DFT results

According to r²SCAN, Sc4GeS2 [No. 63] has a mean ε2 over 800–2500 nm (interband only, no Drude term) of 25. At the r²SCAN level, NaIrAs [No. 129] shows a mean ε2 over 800–2500 nm (interband only, no Drude term) of 8.1. According to r²SCAN, CaIrAl2 [No. 62] has a mean ε2 over 800–2500 nm (interband only, no Drude term) of 28. According to r²SCAN, Hf2Ga2Al3 [No. 12] has a mean ε2 over 800–2500 nm (interband only, no Drude term) of 30. At the r²SCAN level, Y2RuIrGa [No. 44] shows a mean ε2 over 800–2500 nm (interband only, no Drude term) of 37. According to r²SCAN, FeNiAu [Imm2] has a mean ε2 over 800–2500 nm (interband only, no Drude term) of 26. At the r²SCAN level, La3Pt5Si [Imma] shows a mean ε2 over 800–2500 nm (interband only, no Drude term) of 36. At the r²SCAN level, C15 Laves phase CeMg2 shows a mean ε2 over 800–2500 nm (interband only, no Drude term) of 48. At the r²SCAN level, BaAu2As2 [C2/m] shows a mean ε2 over 800–2500 nm (interband only, no Drude term) of 24. At the r²SCAN level, ZrPt [Pnma] shows a mean ε2 over 800–2500 nm (interband only, no Drude term) of 30. At the r²SCAN level, Ti2Co4Ga3 [No. 164] shows a mean ε2 over 800–2500 nm (interband only, no Drude term) of 21. At the r²SCAN+rVV10 level, KCuScSe3 [No. 11] shows a mean ε2 over 800–2500 nm (interband only, no Drude term) of 4.9. At the r²SCAN level, Mg3Ir2P2 [No. 63] shows a mean ε2 over 800–2500 nm (interband only, no Drude term) of 29. At the r²SCAN level, Ca3Pt7Au2 [No. 166] shows a mean ε2 over 800–2500 nm (interband only, no Drude term) of 42. At the r²SCAN level, PdAg5Zn6 [No. 71] shows a mean ε2 over 800–2500 nm (interband only, no Drude term) of 11. According to r²SCAN, Li2Pd3P [R-3m] has a mean ε2 over 800–2500 nm (interband only, no Drude term) of 21.